Simulation summary

ScCoNiSi2 (space group I-4m2) was studied in r2SCAN meta-GGA, where its interband ε2 (0.5 eV) equals 39, its interband ε2 (0.75 eV) equals 34, its interband ε2 (1 eV) equals 24, its interband ε2 (1.25 eV) equals 19, its interband ε2 (1.5 eV) equals 19 and its interband ε2 (2 eV) equals 11.
GaNSc2Zr (space group P4/mmm) was studied in r2SCAN meta-GGA, where its interband ε2 (3 eV) equals 16 and its interband ε2 (5 eV) equals 8.1.
Sr3Pt2Au2Ge4 (space group Immm) was studied in r2SCAN meta-GGA, where its interband ε2 (3 eV) equals 7.3 and its interband ε2 (5 eV) equals 7.4.
Ge4Nb3Ti3 (space group Amm2) was studied in r2SCAN meta-GGA, where its interband ε2 (0.5 eV) equals 65, its interband ε2 (0.75 eV) equals 51, its interband ε2 (1 eV) equals 38, its interband ε2 (1.25 eV) equals 30, its interband ε2 (1.5 eV) equals 25 and its interband ε2 (2 eV) equals 19.
Ag2InY2 (space group P4/mbm) was studied in r2SCAN meta-GGA, where its interband ε2 (3 eV) equals 11 and its interband ε2 (5 eV) equals 5.0.
Within r2SCAN meta-GGA, Al3CoSi2Zr3 (space group P-62m) is found to have an interband ε2 (0.5 eV) of 51, an interband ε2 (0.75 eV) of 25, an interband ε2 (1 eV) of 22, an interband ε2 (1.25 eV) of 28, an interband ε2 (1.5 eV) of 27 and an interband ε2 (2 eV) of 23.
Within r2SCAN meta-GGA, AgGaY (space group P-62m) is found to have an interband ε2 (0.5 eV) of 78, an interband ε2 (0.75 eV) of 30, an interband ε2 (1 eV) of 18, an interband ε2 (1.25 eV) of 17, an interband ε2 (1.5 eV) of 16 and an interband ε2 (2 eV) of 14.
Within r2SCAN meta-GGA, InMg2Rh (space group I-4m2) is found to have an interband ε2 (3 eV) of 16 and an interband ε2 (5 eV) of 6.6.
Within r2SCAN meta-GGA, NbOTiZr2 (space group P4/mmm) is found to have an interband ε2 (3 eV) of 13 and an interband ε2 (5 eV) of 9.4.
rhombohedral molybdenum diboride was studied in r2SCAN meta-GGA, where its interband ε2 (0.5 eV) equals 35, its interband ε2 (0.75 eV) equals 27, its interband ε2 (1 eV) equals 26, its interband ε2 (1.25 eV) equals 26, its interband ε2 (1.5 eV) equals 21 and its interband ε2 (2 eV) equals 16.
Within r2SCAN meta-GGA, Mg2NbPd8 (space group C2/m) is found to have an interband ε2 (0.5 eV) of 77, an interband ε2 (0.75 eV) of 46, an interband ε2 (1 eV) of 42, an interband ε2 (1.25 eV) of 36, an interband ε2 (1.5 eV) of 32 and an interband ε2 (2 eV) of 34.
Bi3La2Y (space group Immm) was studied in r2SCAN+rVV10, where its interband ε2 (0.5 eV) equals 1.7, its interband ε2 (0.75 eV) equals 8.4, its interband ε2 (1 eV) equals 13, its interband ε2 (1.25 eV) equals 14, its interband ε2 (1.5 eV) equals 12 and its interband ε2 (2 eV) equals 11.
Within r2SCAN meta-GGA, InMg3Rh (space group C2/m) is found to have an interband ε2 (0.5 eV) of 92, an interband ε2 (0.75 eV) of 45, an interband ε2 (1 eV) of 29, an interband ε2 (1.25 eV) of 26, an interband ε2 (1.5 eV) of 20 and an interband ε2 (2 eV) of 17.
PdRhV2 (space group P4/mmm) was studied in r2SCAN meta-GGA, where its interband ε2 (0.5 eV) equals 51, its interband ε2 (0.75 eV) equals 43, its interband ε2 (1 eV) equals 36, its interband ε2 (1.25 eV) equals 38, its interband ε2 (1.5 eV) equals 41 and its interband ε2 (2 eV) equals 33.
AgInMg (space group I4mm) was studied in r2SCAN meta-GGA, where its interband ε2 (0.5 eV) equals 33, its interband ε2 (0.75 eV) equals 44, its interband ε2 (1 eV) equals 50, its interband ε2 (1.25 eV) equals 29, its interband ε2 (1.5 eV) equals 22 and its interband ε2 (2 eV) equals 30.
InPt2Zn (space group P4/mmm) was studied in r2SCAN meta-GGA, where its interband ε2 (0.5 eV) equals 56, its interband ε2 (0.75 eV) equals 24, its interband ε2 (1 eV) equals 23, its interband ε2 (1.25 eV) equals 17, its interband ε2 (1.5 eV) equals 13 and its interband ε2 (2 eV) equals 8.8.
P2Sr (space group P21/m) was studied in r2SCAN meta-GGA, where its interband ε2 (0.5 eV) equals 21, its interband ε2 (0.75 eV) equals 16, its interband ε2 (1 eV) equals 11, its interband ε2 (1.25 eV) equals 7.3, its interband ε2 (1.5 eV) equals 5.3 and its interband ε2 (2 eV) equals 4.7.
Within r2SCAN meta-GGA, Au2Ba3Sn4 (space group C2/m) is found to have an interband ε2 (3 eV) of 11 and an interband ε2 (5 eV) of 6.4.
Au2GaInTe4 (space group I-4) was studied in r2SCAN+rVV10, where its interband ε2 (3 eV) equals 9.5 and its interband ε2 (5 eV) equals 8.5.
Within r2SCAN meta-GGA, Ag5Au5Mg2 (space group C2/m) is found to have an interband ε2 (3 eV) of 5.1 and an interband ε2 (5 eV) of 4.0.
Sc5PtAg4 (space group P4/mmm) was studied in r2SCAN meta-GGA, where its interband ε2 (3 eV) equals 7.1 and its interband ε2 (5 eV) equals 7.5.
Ba2Ga7In (space group P-4m2) was studied in r2SCAN meta-GGA, where its interband ε2 (0.5 eV) equals 51, its interband ε2 (0.75 eV) equals 35, its interband ε2 (1 eV) equals 21, its interband ε2 (1.25 eV) equals 25, its interband ε2 (1.5 eV) equals 27 and its interband ε2 (2 eV) equals 26.
Ca2Cu3P4 (space group Ibam) was studied in r2SCAN meta-GGA, where its interband ε2 (3 eV) equals 9.2 and its interband ε2 (5 eV) equals 9.4.
Within r2SCAN meta-GGA, AuRh3Y4 (space group P4/mmm) is found to have an interband ε2 (3 eV) of 9.1 and an interband ε2 (5 eV) of 8.2.
CuIrMg4 (space group I422) was studied in r2SCAN meta-GGA, where its interband ε2 (3 eV) equals 12 and its interband ε2 (5 eV) equals 4.2.
ZrPd4As2 (space group P42/mnm) was studied in r2SCAN meta-GGA, where its interband ε2 (0.5 eV) equals 56, its interband ε2 (0.75 eV) equals 45, its interband ε2 (1 eV) equals 38, its interband ε2 (1.25 eV) equals 25, its interband ε2 (1.5 eV) equals 22 and its interband ε2 (2 eV) equals 16.
Within r2SCAN meta-GGA, AlIn2 (space group I4/mcm) is found to have an interband ε2 (3 eV) of 5.2 and an interband ε2 (5 eV) of 0.99.
CSb2Sc2Y2 (space group I4/mmm) was studied in r2SCAN meta-GGA, where its interband ε2 (0.5 eV) equals 31, its interband ε2 (0.75 eV) equals 20, its interband ε2 (1 eV) equals 17, its interband ε2 (1.25 eV) equals 12, its interband ε2 (1.5 eV) equals 9.1 and its interband ε2 (2 eV) equals 7.9.
Within r2SCAN meta-GGA, Nd6Mg23C (space group Fm-3m) is found to have an interband ε2 (3 eV) of 8.9 and an interband ε2 (5 eV) of 2.7.
Within r2SCAN meta-GGA, cubic rhenium trioxide is found to have an interband ε2 (3 eV) of 1.0 and an interband ε2 (5 eV) of 4.8.
CuPt9Y2 (space group P4/mmm) was studied in r2SCAN meta-GGA, where its interband ε2 (3 eV) equals 15 and its interband ε2 (5 eV) equals 9.3.
Nb2Fe3Pt (space group P63/mmc) was studied in r2SCAN meta-GGA, where its interband ε2 (0.5 eV) equals 131, its interband ε2 (0.75 eV) equals 82, its interband ε2 (1 eV) equals 53, its interband ε2 (1.25 eV) equals 41, its interband ε2 (1.5 eV) equals 35 and its interband ε2 (2 eV) equals 25.